ZnBe2Se3 (Cc), As on Se's site by r2SCAN, against HSE06's band edges => acceptor ionization energy 1.14 eV, depth of the defect's deepest level from the nearer band edge 1.14 eV
tetragonal Ag2CdSnTe4 (I-42m), fluorine interstitial (F_i) by a hydrogen-like model (on r2SCAN's band mass) (remark: a hydrogen-like estimate) => acceptor ionization energy 0.04 eV, depth of the defect's deepest level from the nearer band edge 0.04 eV
rhombohedral GaAlSbAs (R3m), fluorine interstitial (F_i) by a hydrogen-like model (on r2SCAN's band mass) (remark: a hydrogen-like estimate) => acceptor ionization energy 0.05 eV, depth of the defect's deepest level from the nearer band edge 0.05 eV
rhombohedral CdInPSe (R3m), indium-site manganese (Mn_In) by r2SCAN+rVV10, against HSE06's band edges => acceptor ionization energy 0.34 eV, depth of the defect's deepest level from the nearer band edge 0.34 eV
cubic Mg3HgTe4 (P-43m), mercury-site sodium (Na_Hg) by r2SCAN+rVV10, against HSE06's band edges => acceptor ionization energy 0.42 eV, depth of the defect's deepest level from the nearer band edge 0.42 eV, defect luminescence band maximum 1.26 eV, classical barrier for nonradiative carrier capture 1.29 eV
orthorhombic Y2TiO5 (Pnma), interstitial Kr by r2SCAN, against HSE06's band edges => acceptor ionization energy 4.43 eV, depth of the defect's deepest level from the nearer band edge 0.76 eV
BeZnSi2As4 (I-4), Ga on Si's site by a hydrogen-like model (on r2SCAN's band mass) (remark: a hydrogen-like estimate) => acceptor ionization energy 0.05 eV, depth of the defect's deepest level from the nearer band edge 0.05 eV
monoclinic Ca3Si2P4 (P2_1/c), silicon-site cobalt (Co_Si) by r2SCAN, against HSE06's band edges => acceptor ionization energy 0.41 eV, depth of the defect's deepest level from the nearer band edge 0.41 eV
orthorhombic CuBe2AlS4 (Pmn2_1), sulfur-site phosphorus (P_S) by r2SCAN, against HSE06's band edges => acceptor ionization energy 1.39 eV, depth of the defect's deepest level from the nearer band edge 1.39 eV, acceptor PL peak energy 2.36 eV, classical barrier for nonradiative carrier capture 6.18 eV